Calculated properties

Compound & Symmetry & Case & Theory & Remark & Lowest optical phonon frequency at Γ (imaginary shown as negative) [cm⁻¹] \\
\hline
copper(II) metasilicate & Pmma, no. 51 & under uniaxial strain of +3% in the [010] direction, other dimensions fixed & HSE06+D3(BJ) & not the ground state & 38.72 \\